Computed values

Calculations on BaB2Se4 (Cc) (at 300 K) with r2SCAN+rVV10 yield a frequency at which the normalised accumulated lattice thermal conductivity for 100 nm crystallites reaches 50% of 38 cm⁻¹ and a frequency at which the normalised accumulated lattice thermal conductivity for 100 nm crystallites reaches 90% of 207 cm⁻¹.